Calculated properties

DFT (r2SCAN) gives HfMn2 [P6_3/mmc] a bulk/shear modulus ratio of 1.01, a compressional wave velocity of 4.43 km s⁻¹, a transverse sound velocity of 2.89 km s⁻¹, a Debye-averaged speed of sound of 3.17 km s⁻¹, a Debye temperature (ΘD) of 376 K and a theoretical minimum κL of 0.90 W/mK.
PET-OMat-S (machine-learned potential) gives MgCdS2 [Pmc2_1] a cell volume per atom of 24.6 Å3/atom.
hybrid DFT (HSE06) gives the (110) surface of AgMg2AlTe4 [I-42m] (ending in AgAlTe2 over Te, from the bulk band edges) a surface ionization energy of 6.05 eV.
DFT (r2SCAN) gives Sr6GaN5 [P63/mcm] a linear thermal expansion coefficient αa at 300 K of 11.4 ppm/K, a thermal expansion coefficient along the b axis at 300 K of 11.4 ppm/K and an axial thermal expansivity αc at 300 K of 13.6 ppm/K.
SevenNet-l3i5+D3(BJ) (machine-learned potential) predicts that a sheet of USbAsO6 [Cm] (2 layers) has a cleavage energy of 0.70 J m-2.
r²SCAN+rVV10 gives La3AsNS [P2_1/m] an electronic density of states at the Fermi level N(EF) of 0.36 per eV per atom.
PBE0 predicts that the Zr–Be complex (Zr_Ga–Be_Ga) in β-Ga2O3 has an ε(+/0) − Ev of 1.07 eV.
HSE06+SOC predicts that holes in MgPd2PtO6 [Cmmm] has a S (600 K, doping 1e+18 cm⁻³) of 200 μV K⁻¹, a S (600 K, doping 1e+19 cm⁻³) of 364 μV K⁻¹, a S (600 K, doping 1e+20 cm⁻³) of 264 μV K⁻¹ and a S (600 K, doping 1e+21 cm⁻³) of 98 μV K⁻¹.